DFT results

Within r2SCAN+U, FeNa3O4 (space group Pmn21, #31) is found to have a cell volume V of 229.0 Å³ and a number of formula units Z of 2.

Cr2SrTl2O8 (space group R-3m, #166) was studied in r²SCAN, where its volume of the conventional unit cell (hexagonal axes) equals 615.4 Å³, its number of formula units Z equals 3 and its volume per atom equals 15.78 Å³.